Calculated properties

full-Heusler AlFe2Ta / mBEEF / volume of the unit cell 198.3 Å³ / number of formula units Z 4
Re2AlGaSi2 in P21/m / r²SCAN / volume of the unit cell 162.6 Å³ / number of formula units Z 2
CaS in P63/mmc / r²SCAN / volume of the unit cell (4 atoms) 94.00 Å³
cubic NbP in #225 / SCAN / volume of the unit cell (8 atoms) 130.6 Å³
tetragonal Sn3AgAu4Sr2 in #115 / GGA-PBEsol / volume of the unit cell (Z = 1) 239.8 Å³ / volume per atom 23.98 Å³
ScMnAl in Imma / GGA-PBEsol / volume of the unit cell 189.0 Å³ / number of atoms in the cell 12
hexagonal InPtCe in #189 / r²SCAN / volume of the unit cell (9 atoms) 208.5 Å³
ZrV in Cmmm / LDA (remark: doubtful) / volume of the unit cell 66.89 Å³ / number of atoms in the cell 4
Rb2Li2MgZnSe4 in C222 / r2SCAN+D3(BJ)-ATM / volume of the unit cell 495.0 Å³ / number of formula units Z 2 / volume per atom 24.75 Å³
rhombohedral Co4Sb3AsS4 in #146 / GGA-PBEsol / volume of the unit cell (hexagonal axes, 36 atoms) 554.5 Å³ / volume per atom 15.40 Å³
hexagonal W2TaN3 in #189 / GGA-PBEsol / volume of the unit cell 61.49 Å³ / number of formula units Z 1 / volume per atom 10.25 Å³
orthorhombic GaTb3O6 in #36 / HSE06 / volume of the unit cell 537.6 Å³ / number of atoms in the cell 40